DFT results

compound	space group	case	theory	remark	result
Y4O4Se3	Amm2, orthorhombic	-	r²SCAN	-	heat of formation -3.11 eV/atom
WNi3Zn2	P4/mmm, tetragonal	-	HSE06	-	calculated VBM–CBM gap 0.00 eV
cubic ZnSe(110)/orthorhombic AlGaN2(100) [wurtzite (11-20)] junction	-	-	r2SCAN+rVV10	-	work of separation per unit area 0.78 J/m^2; minimum atom–atom distance between film and substrate 2.02 angstrom; interface dipole potential step ΔV 0.13 eV
Co4PtAl5	P4/mmm, tetragonal	-	HSE06	-	heat of formation -0.57 eV/atom
Lu2RhIr	Fm-3m, cubic	-	r²SCAN	-	ε_1 at 633 nm -10; imaginary part of the dielectric constant at a wavelength of 633 nm 11
layered Cs3Sb2I9	-	-	PBE	-	heat of formation -0.91 eV/atom
Tl3CeY2S6	C2/m, monoclinic	-	HSE06	-	calculated VBM–CBM gap 2.28 eV
Li4CaSb2	R-3m, rhombohedral	(10-11) surface, thickness t = 7.9 Å	HISS+SOC	-	calculated minimum vertical band gap 1.313 eV
Ca2CdTe3	Immm, orthorhombic	-	HSE06	-	calculated minimum vertical band gap 2.018 eV; orientationally averaged effective hole mass (harmonic average) 0.341 m0
La2CoAgIn	P4/mmm	-	r²SCAN	-	absorption cross section per unit volume of a small sphere in water from 400 to 700 nm 21 μm²/μm³; absorption cross section per unit volume of a small sphere in water from 700 to 1350 nm 6.8 μm²/μm³
CuMgO2	Cmmm, orthorhombic	-	r2SCAN+U	-	largest local spin moment inside an integration sphere 0.29 μ_B
tetragonal Pd4Se(001)/tetragonal Fe2B(001) junction	-	-	r2SCAN+rVV10	-	work of separation per unit area 4.42 J/m^2; minimum atom–atom distance between film and substrate 2.16 angstrom; contact potential difference (CPD) -0.72 eV
CdZnHfSe4	I-4	-	HSE06	-	V/N 28.5 A^3/atom
BeHgZnSe3	Imm2	-	PET-OMAD-S (machine-learned potential)	-	lowest ω_opt(Γ) (< 0 if imaginary) 31.27 1/cm; mean phonon thermal conductivity κ_ph at a temperature of 300 K 2.229 W m-1 K-1; mean phonon thermal conductivity κ_ph at 300 K, excluding phonon-isotope scattering 2.279 W m-1 K-1
CuPt-ordered InAs0.5P0.5	R3m, rhombohedral	-	r2SCAN + spin-orbit coupling	The undoped crystal's own electrons and holes change the coefficient by 10 μV/K or more up to 10¹⁸ per cm³ at 600 K and up to 10¹⁹ at 900 K, and the second set's often at heavier doping and lower temperature too. Those values, of which some even have their sign reversed, hang on the gap, and on giving electrons and holes the same relaxation time. r2SCAN usually makes a gap too narrow. HSE06 gives these bands a gap of 0.74 eV	Seebeck coefficient α at 300 K without doping -610 μV K⁻¹; Seebeck coefficient α at 600 K without doping -304 μV K⁻¹; Seebeck coefficient α at 900 K without doping -195 μV K⁻¹
Ba3SrCa2S6	C2/m, monoclinic	-	r2SCAN + spin-orbit coupling	-	split-off energy Δ_so 0.12 eV; valence-band spin-splitting energy 0.00 meV; spin-splitting parameter α of the valence band 0.00 eV Å; SOC-induced conduction-band spin splitting 0.00 meV; conduction-band spin-splitting constant α 0.00 eV Å